PBEsol+DMFT run on ordered Hf0.5Ti0.5PtSe3Te in P1, no. 1 finished: electronic heat capacity coefficient γ = 2.184 mJ/(mol K²)
PBEsol+DMFT run on HfTi3MoS10 in P3m1, no. 156, at the lattice parameters of HfTi3MoSe10 finished: electronic heat capacity coefficient γ = 8.16 mJ/(mol K²)
PBEsol+DMFT run on TiAl5 in Cm, no. 8 finished: electronic heat capacity coefficient γ = 8.238 mJ/(mol K²)
PBEsol+DMFT run on YNbGe in I4/mmm, no. 139 finished: electronic heat capacity coefficient γ = 10.770 mJ/(mol K²)
PBEsol+DMFT run on W2Fe3P in P6_3/mmc, no. 194 finished: electronic heat capacity coefficient γ = 50.322 mJ/(mol K²)
PBEsol+DMFT run on ZrMnGaC in P-6m2, no. 187 finished: electronic heat capacity coefficient γ = 17.908 mJ/(mol K²)
PBEsol+DMFT run on MoNi7 in Fm-3m, no. 225 finished: electronic heat capacity coefficient γ = 28.800 mJ/(mol K²)
PBEsol+DMFT run on MgScRh4 in F-43m, no. 216 finished: electronic heat capacity coefficient γ = 10.326 mJ/(mol K²)
PBEsol+DMFT run on Ti3Sn in Pm-3m, no. 221, biaxially strained by +0.8% in the (001) plane finished: electronic heat capacity coefficient γ = 17.912 mJ/(mol K²)
PBEsol+DMFT run on CoNi4(1 0 0) surface in C2/m, no. 12, film thickness 7.1 Å finished: electronic heat capacity coefficient γ = 135.80 mJ/(mol K²)
PBEsol+DMFT run on Zr3PtPdNiAl3 in P-62c, no. 190 finished: electronic heat capacity coefficient γ = 9.108 mJ/(mol K²)
PBEsol+DMFT run on Pd2NiSi4 in C2/m, no. 12, ε_[100] = +1.6%, uniaxial finished: electronic heat capacity coefficient γ = 5.495 mJ/(mol K²)
PBEsol+DMFT run on ZrMoSe3Te in P3m1, +1.5% shear strain between [1-100] and [0001] finished: electronic heat capacity coefficient γ = 5.082 mJ/(mol K²)
PBEsol+DMFT run on TiTe3 in P4/mmm finished: electronic heat capacity coefficient γ = 90.76 mJ/(mol K²)
PBEsol+DMFT run on Sc5Co4Ga in P4/mmm, no. 123 finished: electronic heat capacity coefficient γ = 24.01 mJ/(mol K²)
PBEsol+DMFT run on La2NiGa6(1 1 1) surface in Fm-3m, no. 225, film thickness 10.2 Å finished: electronic heat capacity coefficient γ = 11.808 mJ/(mol K²)